{"compound": "FeO6SbV", "space_group": "P42nm", "system": "300 K", "method": "r2SCAN+U", "lattice thermal conductivity along the a axis within a single 100 nm grain [W m⁻¹ K⁻¹]": 8.4, "lattice thermal conductivity along the b axis within a single 100 nm grain [W m⁻¹ K⁻¹]": 8.4, "lattice thermal conductivity κ_L of an individual 100 nm crystallite along the c axis [W m⁻¹ K⁻¹]": 8.7}
{"compound": "CaZn2Si2O7·H2O", "space_group": "Aea2", "method": "DFT-r2SCAN", "C44 [GPa]": 42.1, "C55 [GPa]": 47.9, "C66 [GPa]": 37.2}
{"compound": "ordered Fe3Sn0.5Si0.5", "space_group": "P4/mmm", "system": "FM state", "method": "DFT-PBEsol", "mean atomic volume [Å³/atom]": 12}
{"compound": "Ni5Si", "space_group": "Amm2", "method": "DFT-r2SCAN", "mean atomic volume [Å³/atom]": 10}
{"compound": "Ba5O9Pt2", "space_group": "P321", "system": "Pt-site vacancy (VPt), 2d position, fractional coordinates 1/3, 2/3, 0.9, growth conditions that best promote this defect", "method": "r2SCAN with HSE06 band edges", "formation energy in the +1 charge state with the Fermi level at the valence band maximum [eV]": 3.38, "formation energy in the -4 charge state with the Fermi level at the valence band maximum [eV]": 8.30}
{"compound": "natrochalcite Cu2H3NaO10S2", "observed": "density 3.487 g/cm³ (natrochalcite, calculated from X-ray cell)", "method": "r2SCAN+U", "convex hull distance ΔE_hull [meV atom⁻¹]": 0.0, "ρ_calc [g/cm3]": 3.52}
{"compound": "Hg2Na5", "space_group": "Ibam", "method": "DFT-r2SCAN", "mean atomic volume [Å³/atom]": 29}
{"compound": "Rh5IrZn4", "space_group": "P4/mmm", "method": "DFT-r2SCAN", "unscreened plasma energy of the conduction electrons [eV]": 5.07, "lowest of the three principal unscreened plasma energies [eV]": 3.18, "energy of the lowest plasmon mode [eV]": 19.36, "Q_LSP (−ε′/ε″) at 633 nm": 0.47, "solar-weighted absorptance of an optically thick sample [%]": 30, "visible transmittance T_vis at a film thickness of 10 nm [%]": 22}
{"compound": "CaLa", "space_group": "P4/nmm", "method": "DFT-r2SCAN", "remark": "metallic, and in good metals electrons carry most of the heat", "carrier thermal conductivity LσT at room temperature calculated with PBEsol [W m⁻¹ K⁻¹]": 13, "bulk-to-shear modulus ratio": 1.61, "longitudinal wave velocity [km/s]": 3.19, "speed of sound (transverse waves) [km/s]": 1.86, "average speed of sound [km/s]": 2.06, "Debye characteristic temperature [K]": 178, "lower limit of lattice thermal conductivity [W m⁻¹ K⁻¹]": 0.32}
{"compound": "MgMnO2", "space_group": "P21/m", "method": "DFT-PBEsol", "magnetic moment [μB per atom]": 0.0}
{"compound": "trigonal silicon nitride (10-10) grown on AlInN2(100) [wurtzite (11-20)]", "method": "r2SCAN+rVV10", "work per unit area to separate the interface into two free surfaces [J/m^2]": 3.32, "shortest film–substrate distance [Å]": 1.75, "interfacial dipole energy [eV]": 2.49}
{"compound": "InSiTe", "space_group": "R-3m", "system": "In vacancy", "method": "r2SCAN+rVV10 with HSE06 band edges", "zero-phonon line energy E_ZPL for capture of an electron by the defect with charge 0 [eV]": 0.74, "reorganisation energy λ for electron capture by a centre of charge 0 [eV]": 0.14, "average vibrational quantum for electron capture by a centre of charge 0 [meV]": 19, "lower bound on the electron–phonon coupling strength (Huang–Rhys S) for electron capture at defect charge 0": 7.1, "classical CC-diagram barrier to nonradiative electron trapping by a defect of charge 0 [eV]": 0.67, "free-to-bound emission peak (radiative electron capture, initial q = 0) [eV]": 0.60}